{"formula": "trigonal As1 Cs1 H1 Na1", "sg": "P3m1", "xc": "r2SCAN+rVV10", "formation energy relative to the convex hull [meV atom⁻¹]": 0.0, "energy of cohesion [eV per atom]": 2.30, "mass density [g/cm³]": 3.39}
{"formula": "rhombohedral O8 S2 Ti1", "sg": "R3", "xc": "DFT (r2SCAN)", "elastic stiffness constant C11 [GPa]": 74.3, "elastic stiffness constant C12 [GPa]": 20.9, "elastic stiffness constant C13 [GPa]": 40.5, "elastic stiffness constant C33 [GPa]": 74.9, "elastic stiffness constant C44 [GPa]": 36.0, "elastic stiffness constant C14 [GPa]": -7.6}
{"formula": "CsTl3Br4", "sg": "Cmmm", "xc": "r2SCAN+rVV10", "m_h* along c [m_0]": 0.52, "hole effective mass along the b axis [m_0]": 0.52, "hole eff. mass (a direction) [m_0]": 0.53}
{"formula": "P2O5", "sg": "Fdd2", "xc": "DFT (r2SCAN)", "largest linear electro-optic coefficient [pm/V]": 1.52, "largest product of the cubed refractive index and the Pockels coefficient [pm/V]": 5.70, "maximum n³r/ε with ε along the applied field [pm/V]": 1.11}
{"formula": "NiIrF6", "sg": "P-31c", "xc": "r2SCAN+U", "band gap pressure coefficient [meV/GPa]": -3.3, "calculated bandgap volume deformation potential α_V [eV]": 0.20, "calculated V(∂E_g^dir/∂V) [eV]": 0.16, "logarithmic volume derivative of the magnetic moment": -0.01, "bulk modulus B [GPa]": 60.7}
{"formula": "Al2SiS", "sg": "I-42d", "case": "+2% uniaxial strain along [100]", "xc": "PET-MAD-S 1.6 (machine-learned potential)", "energy relative to the unstrained structure [meV atom⁻¹]": 1.436, "applied uniaxial stress (σ > 0 for tension) [GPa]": 1.133}
{"formula": "C9H5N3", "sg": "P21/c", "case": "P on N's site, site 4e at 0.38 0.04 0.66, in equilibrium with the phases into which the crystal would decompose", "xc": "r2SCAN+rVV10 with HSE06 band edges", "defect formation energy at the valence band maximum (q = 0) [eV]": 2.04}
{"formula": "bulk Janus 2H-MoSeS", "case": "fluorine on the selenium site, optimal growth conditions for forming the defect", "xc": "r2SCAN+rVV10 with HSE06 band edges", "defect formation energy at the valence band maximum (q = +1) [eV]": 0.83, "defect formation energy at the valence band maximum (q = 0) [eV]": 1.37, "defect formation energy at the valence band maximum (q = -1) [eV]": 2.69}